Computed values

## K4(H6TeO6)(P4O12)·2H2O (C2/c, monoclinic)
r2SCAN meta-GGA results
energy separation between the two highest valence bands: 0.00 eV

## CsGa2P5O16 (Pc)
r2SCAN meta-GGA results
energy separation between the two highest valence bands: 0.00 eV

## Rb2CeU3O12 (R-3m, rhombohedral)
r2SCAN meta-GGA results
energy separation between the two highest valence bands: 0.01 eV

## C16H17N (P21, monoclinic)
r2SCAN+rVV10 results
energy separation between the two highest valence bands: 0.00 eV